First-principles data

crystal; symmetry; theory; result
Fe3Ge; Pm-3n; r2SCAN meta-GGA; "volume of the conventional unit cell (Z = 2) 99.20 Å³; volume per atom 12.40 Å³"
Co2SrGe2; #139; r2SCAN+rVV10; "conventional cell volume 171.7 Å³; number of atoms in the cell 10; volume per atom 17.17 Å³"